Calculated properties

KHf3O5N (space group #26) by PBE => cell volume (20 atoms) 258.8 Å³